DFT-r2SCAN run on Ca2Rh3IrGe4 (space group P-4m2) finished: plasma frequency = 4.20 eV, square root of the mean-square Fermi velocity = 6.77 ×10⁵ m/s, interconnect figure of merit ρλ = 19.9 ×10⁻¹⁶ Ω m², minimum plasma energy ħω_p = 3.65 eV, max. plasma freq. = 5.12 eV, product of bulk resistivity and mean free path (ρ_0λ) along the optimal axis = 15.7 ×10⁻¹⁶ Ω m²
DFT-r2SCAN run on tetragonal Ti4GeSi (space group P4/mcc) finished: nearest-neighbour spacing d(Ge–Ge) = 2.50 Å, nearest-neighbour spacing d(Si–Si) = 2.50 Å, Ti–Si nearest-neighbor distance = 2.63 Å
DFT-PBEsol run on tetragonal Hf2ZrVN4 (space group P4mm), in the Hf2ZrTiN4 lattice finished: average nearest-neighbor distance ⟨d_NN⟩ = 2.160 Å, average distance from the V site to its 6 nearest neighbors = 2.214 Å
r2SCAN+rVV10 run on monoclinic TiTeSe (space group P2_1/m) finished: density of states at the Fermi level with spin-orbit coupling = 0.31 per eV per atom
DFT-r2SCAN run on orthorhombic Zn2In (space group Cmcm) finished: lowest ω_opt(Γ) (< 0 if imaginary) = 25.67 cm^-1
DFT-r2SCAN run on hexagonal AcRh3Sn2 (space group P6/mmm), 119Sn Mössbauer parameters finished: Sn isomer shift relative to CaSnO3 or SnO2 = 1.62 mm/s, quadrupolar splitting for Sn = 1.20 mm/s, zz component of the Sn electric-field-gradient tensor in its principal axis system = -14.5 ×10²¹ V/m², Sn quadrupolar asymmetry parameter η_Q = 0.00
DFT-r2SCAN run on rhombohedral KPt2S3 (space group R-3m), self-trapped hole (STH) (remark: no self-trapped carrier was found) finished: trapping energy E_trap = 0.00 eV
DFT-r2SCAN run on orthorhombic CrRuO4 (space group Cmmm), 99Ru Mössbauer parameters finished: Ru isomer shift δ (vs. Ru metal) = -0.11 mm/s, quadrupolar coupling constant at the Ru nucleus = -0.34 mm/s, zz component of the Ru electric-field-gradient tensor in its principal axis system = -4.44 ×10²¹ V/m², Ru quadrupolar asymmetry parameter η_Q = 0.43
DFT-r2SCAN run on Na3Y3TeS8 (space group R-3m) finished: zz component of the Na electric-field-gradient tensor in its principal axis system = -0.189 ×10²¹ V/m², Na quadrupolar asymmetry parameter η_Q = 0.06, modulus of the sodium nuclear quadrupole coupling e²Qq/h = 0.476 MHz, maximum sodium nuclear quadrupole resonance (NQR) frequency = 0.238 MHz, zz component of the Y electric-field-gradient tensor in its principal axis system = 2.66 ×10²¹ V/m², Y quadrupolar asymmetry parameter η_Q = 0.13
r2SCAN0 run on pyrite-type NiSe2 (space group Pa-3) finished: characteristic Debye temperature Θ = 366 K; vs expt.: Debye temperature 297 K (calorimetric, low-temperature limit)
r2SCAN+rVV10 run on Fm-3m Pt(100) on Immm V3B4(001), fit 3 finished: work of separation (WoS) = 5.47 J m-2, minimum interfacial distance = 2.30 Å, Φ(Pt) − Φ(V3B4) = 1.71 eV
r2SCAN+rVV10 run on monoclinic ZrVTe4 (space group C2/m) finished: E_f = -0.7 eV atom⁻¹